Task: estimate the PBE result for BaZn [Pm3̄m].
Answer: unit cell volume (2 atoms) 69.18 Å³ and volume per atom 34.59 Å³

Q: What does HSE06 give for RbVBr₆ [C2/m]?
A: The unit cell volume (Z = 2) is 593.0 Å³.

Q: What does r²SCAN+rVV10 give for Al4Hf3S12 [C2/m]?
A: The unit cell volume is 850.1 Å³ and the number of formula units Z is 2.

Task: estimate the r²SCAN result for Na₃CaW₄N₈ [R3m].
Answer: unit cell volume (hexagonal axes) 535.7 Å³ and number of atoms in the cell 48